First-principles data

rhombohedral Th$_{2}$AcCsTe$_{4}$ (space group R-3m, #166) was studied in r2SCAN meta-GGA, where its net magnetic moment equals 0.00 μB per formula unit. Within r2SCAN meta-GGA, orthorhombic HgMg$_{2}$As$_{2}$ (space group Ibca, #73) is found to have a net magnetic moment of 0.00 μB per formula unit. CoMnF4 (space group I41md) was studied in r2SCAN+U+rVV10, where its net magnetic moment equals 0.00 μB per formula unit. Within r2SCAN meta-GGA, FeCo2Ru5 (space group Cmmm) (remark: not the ground state) is found to have a net magnetic moment of 4.47 μB per formula unit. rhombohedral Ti$_{2}$CdMgO$_{6}$ (space group R3, #146) was studied in HSE06 hybrid DFT, where its net magnetic moment equals 0.00 μB per formula unit. orthorhombic AlZnSr (space group Pnma, #62) was studied in r2SCAN meta-GGA, where its net magnetic moment equals 0.00 μB per formula unit. Within r2SCAN meta-GGA, Ti3C2Sb (space group P-3m1) is found to have a net magnetic moment of 0.00 μB per formula unit. cubic MnS$_{2}$ (space group Fd-3m, #227) was studied in PBE+rVV10L, where its net magnetic moment equals 2.93 μB per formula unit. Within r2SCAN+rVV10, TlSe-type InTlS$_{2}$ (space group I4/mcm, #140) is found to have a net magnetic moment of 0.00 μB per formula unit. orthorhombic Rh$_{2}$MnYLa (space group Pmmn, #59) was studied in DFT (PBEsol) (remark: another spin order may be lower), where its net magnetic moment equals 3.59 μB per formula unit. Na2Ti3O7 (space group P21/m) was studied in r2SCAN meta-GGA, where its net magnetic moment equals 0.00 μB per formula unit. cubic CoCa$_{2}$PO$_{6}$ (space group Fm-3m, #225) was studied in MS-B86bl (remark: another spin order may be lower), where its net magnetic moment equals 4.0 μB per formula unit. Within r2SCAN meta-GGA, rhombohedral ScYS$_{2}$ (space group R-3m, #166) is found to have a net magnetic moment of 0.00 μB per formula unit. orthorhombic Na$_{2}$C$_{2}$O$_{4}$ (space group Immm, #71) was studied in HSE06 hybrid DFT, where its net magnetic moment equals 0.00 μB per formula unit. Within HSE06 hybrid DFT, Rb2CuMnCl6 (space group P-3m1) (remark: doubtful; another spin order may be lower) is found to have a net magnetic moment of 4.0 μB per formula unit. PrCuAs2 (space group P4/nmm) was studied in r2SCAN+rVV10 (remark: 4f moments left out), where its net magnetic moment equals 0.00 μB per formula unit. Within r2SCAN meta-GGA, orthorhombic RhRe$_{2}$ (space group Cmcm, #63) is found to have a net magnetic moment of 0.00 μB per formula unit. MnPdCuGe2 (space group I-4m2) was studied in r2SCAN meta-GGA (remark: another spin order may be lower), where its net magnetic moment equals 3.86 μB per formula unit. bixbyite In2O3 (space group Ia-3) was studied in r2SCAN meta-GGA, where its net magnetic moment equals 0.00 μB per formula unit. trigonal Ca$_{5}$Ge$_{4}$Te$_{9}$ (space group P-3m1, #164) was studied in r2SCANh, where its net magnetic moment equals 0.00 μB per formula unit. Within HSE06+D3, PbBi2Te4 (space group R-3m) is found to have a net magnetic moment of 0.00 μB per formula unit. Within r2SCAN meta-GGA, monoclinic La$_{2}$Te$_{4}$O$_{11}$ (space group C2/c, #15) is found to have a net magnetic moment of 0.00 μB per formula unit. hexagonal Pb$_{4}$GaZnCo$_{6}$ (space group P6/mmm, #191) was studied in HSE06 hybrid DFT (remark: doubtful: the cell isn't fully relaxed; another spin order may be lower), where its net magnetic moment equals 10.67 μB per formula unit. Within DFT (PBEsol), PbNi2F6 (space group P-31m) (remark: other calculations of this phase find no net moment) is found to have a net magnetic moment of 4.00 μB per formula unit.